Computed values

LiLuSiCO6 (R3) by WC -> unit-cell volume (hexagonal axes, Z = 3) 332.5 Å³, volume per atom 11.08 Å³
TaTi3P2 (I4mm) by PET-OMat-S (machine-learned potential) -> unit-cell volume 177.9 Å³, number of formula units Z 2, volume per atom 14.83 Å³
BaAlGeH (P3m1) by DFT (PBE) -> unit-cell volume 86.64 Å³, number of formula units Z 1
Y3Mg2Ga (P-3m1) by r2SCAN meta-GGA -> unit-cell volume 153.7 Å³, number of formula units Z 1
AuCl2 (Cmce) by rVV10 -> unit-cell volume 306.6 Å³, number of atoms in the cell 12, volume per atom 25.55 Å³
Cd3PtGa3Ge2 (P-62m) by DFT (PBEsol) -> unit-cell volume 169.0 Å³, number of atoms in the cell 9
Ba3Sr2Sn4O13 (Cmcm) by r2SCAN+rVV10 -> unit-cell volume (Z = 4) 1261 Å³
In3Al4P3As4 (R3m) by DFT (PBEsol) -> unit-cell volume (hexagonal axes) 1003 Å³, number of atoms in the cell 42, volume per atom 23.88 Å³